Sn4(C2O4)(PO4)2 (P21/c) by DFT (r2SCAN) -> carbon electric field gradient (V$_{zz}$) 3.71 ×10²¹ V/m², quadrupole asymmetry parameter for carbon 0.30, phosphorus electric field gradient (V$_{zz}$) -1.08 ×10²¹ V/m², quadrupole asymmetry parameter for phosphorus 0.65
Li2CeF6 (P-31m) by DFT (r2SCAN) -> lithium electric field gradient (V$_{zz}$) -0.018 ×10²¹ V/m², quadrupole asymmetry parameter for lithium 0.00, magnitude of C$_Q$(Li) 0.018 MHz, Li NQR frequency ν$_{NQR}$ (highest line) 0.009 MHz, cerium electric field gradient (V$_{zz}$) -6.70 ×10²¹ V/m², quadrupole asymmetry parameter for cerium 0.00
MnFeAl4 (P4/mmm) by DFT (r2SCAN) -> manganese electric field gradient (V$_{zz}$) 1.11 ×10²¹ V/m², quadrupole asymmetry parameter for manganese 0.21, magnitude of C$_Q$(Mn) 8.87 MHz, Mn NQR frequency ν$_{NQR}$ (highest line) 2.64 MHz, iron electric field gradient (V$_{zz}$) -2.43 ×10²¹ V/m², quadrupole asymmetry parameter for iron 0.00
NaSrPS$_4$ (P2$_1$/m, No. 11) by r2SCAN+rVV10 -> sodium electric field gradient (V$_{zz}$) 0.50 ×10²¹ V/m², quadrupole asymmetry parameter for sodium 0.04, magnitude of C$_Q$(Na) 1.25 MHz, Na NQR frequency ν$_{NQR}$ (highest line) 0.623 MHz, strontium electric field gradient (V$_{zz}$) -3.35 ×10²¹ V/m², quadrupole asymmetry parameter for strontium 0.54
UAsSe$_4$ (P2/m, No. 10) by r2SCAN+rVV10 -> arsenic electric field gradient (V$_{zz}$) 4.90 ×10²¹ V/m², quadrupole asymmetry parameter for arsenic 0.99, magnitude of C$_Q$(As) 36.8 MHz, As NQR frequency ν$_{NQR}$ (highest line) 21.2 MHz
VCr$_5$Ge$_2$ (P$\bar{4}$m2, No. 115) by DFT (r2SCAN) -> vanadium electric field gradient (V$_{zz}$) 0.64 ×10²¹ V/m², quadrupole asymmetry parameter for vanadium 0.00, magnitude of C$_Q$(V) 0.810 MHz, V NQR frequency ν$_{NQR}$ (highest line) 0.174 MHz, germanium electric field gradient (V$_{zz}$) -0.81 ×10²¹ V/m², quadrupole asymmetry parameter for germanium 0.60
RbYTe$_2$O$_8$ (C2/c, No. 15) by DFT (r2SCAN) -> rubidium electric field gradient (V$_{zz}$) 1.03 ×10²¹ V/m², quadrupole asymmetry parameter for rubidium 0.42, magnitude of C$_Q$(Rb) 3.31 MHz, Rb NQR frequency ν$_{NQR}$ (highest line) 1.71 MHz, yttrium electric field gradient (V$_{zz}$) 3.22 ×10²¹ V/m², quadrupole asymmetry parameter for yttrium 0.64
FrK$_5$Cl$_6$ (C2/m, No. 12) by r2SCAN+rVV10 -> francium electric field gradient (V$_{zz}$) 3.05 ×10²¹ V/m², quadrupole asymmetry parameter for francium 0.20
HfZr$_2$Rh (P4/mmm, No. 123) by DFT (r2SCAN) -> hafnium electric field gradient (V$_{zz}$) 18.6 ×10²¹ V/m², quadrupole asymmetry parameter for hafnium 0.00, magnitude of C$_Q$(Hf) 1518 MHz, Hf NQR frequency ν$_{NQR}$ (highest line) 325 MHz, zirconium electric field gradient (V$_{zz}$) 1.12 ×10²¹ V/m², quadrupole asymmetry parameter for zirconium 0.00
Ba2MoO3F4 (Cc) by DFT (r2SCAN) -> molybdenum electric field gradient (V$_{zz}$) 5.49 ×10²¹ V/m², quadrupole asymmetry parameter for molybdenum 0.08, magnitude of C$_Q$(Mo) 2.92 MHz, Mo NQR frequency ν$_{NQR}$ (highest line) 0.874 MHz
CsPaIrO6 (Imma) by DFT (r2SCAN) -> cesium electric field gradient (V$_{zz}$) -0.34 ×10²¹ V/m², quadrupole asymmetry parameter for cesium 0.95, magnitude of C$_Q$(Cs) 0.028 MHz, Cs NQR frequency ν$_{NQR}$ (highest line) 0.005 MHz
ScZr2TiCo2 (Ibam) by DFT (r2SCAN) -> cobalt electric field gradient (V$_{zz}$) 6.59 ×10²¹ V/m², quadrupole asymmetry parameter for cobalt 0.22, magnitude of C$_Q$(Co) 66.9 MHz, Co NQR frequency ν$_{NQR}$ (highest line) 14.3 MHz
Zr3SnN2 (P63/mmc) by DFT (r2SCAN) -> tin electric field gradient (V$_{zz}$) -29.2 ×10²¹ V/m², quadrupole asymmetry parameter for tin 0.00, nitrogen electric field gradient (V$_{zz}$) -0.35 ×10²¹ V/m², quadrupole asymmetry parameter for nitrogen 0.00, magnitude of C$_Q$(N) 0.174 MHz, N NQR frequency ν$_{NQR}$ (highest line) 0.131 MHz
CaPdSn$_6$ (Amm2, No. 38) by DFT (r2SCAN) -> calcium electric field gradient (V$_{zz}$) 0.64 ×10²¹ V/m², quadrupole asymmetry parameter for calcium 0.85, magnitude of C$_Q$(Ca) 0.627 MHz, Ca NQR frequency ν$_{NQR}$ (highest line) 0.124 MHz, palladium electric field gradient (V$_{zz}$) 1.58 ×10²¹ V/m², quadrupole asymmetry parameter for palladium 0.85
Ba$_2$NiP (R3m, No. 160) by r2SCAN+rVV10 -> nickel electric field gradient (V$_{zz}$) 7.98 ×10²¹ V/m², quadrupole asymmetry parameter for nickel 0.00, magnitude of C$_Q$(Ni) 31.3 MHz, Ni NQR frequency ν$_{NQR}$ (highest line) 15.6 MHz, phosphorus electric field gradient (V$_{zz}$) -2.45 ×10²¹ V/m², quadrupole asymmetry parameter for phosphorus 0.00
KMgVO4 (R-3) by DFT (r2SCAN) -> potassium electric field gradient (V$_{zz}$) -2.63 ×10²¹ V/m², quadrupole asymmetry parameter for potassium 0.00, magnitude of C$_Q$(K) 3.83 MHz, K NQR frequency ν$_{NQR}$ (highest line) 1.92 MHz, magnesium electric field gradient (V$_{zz}$) 0.016 ×10²¹ V/m², quadrupole asymmetry parameter for magnesium 0.00